Computed values

crystal; space group; method; result
CuNbO3; C2/m, no. 12; r2SCAN meta-GGA; "electron effective mass along b 1.5 mₑ; conduction-band effective mass at 33° from the a axis 8.0 mₑ; me* at 33° from the ab-plane normal 50 mₑ"
V3O7(OH); P21/m, no. 11; r²SCAN+rVV10; "electron effective mass along b 1.0 mₑ; conduction-band effective mass 2° off the bc-plane normal 18 mₑ; electron effective mass me* at 2° from c 35 mₑ"
Na2Pd(SO4)2; P-1, no. 2; r2SCAN meta-GGA; "conduction-band effective mass at 8° from the a axis 8.3 mₑ; electron effective mass m* along a direction tilted 14° from the reciprocal axis b* 37 mₑ"
CsSmSnS3; P21/m, no. 11; r²SCAN+rVV10; "electron effective mass along b 0.20 mₑ; electron effective mass along an axis tilted 18 degrees from [10−1] 2.5 mₑ; electron effective mass along an axis tilted 2 degrees from [101] 2.9 mₑ"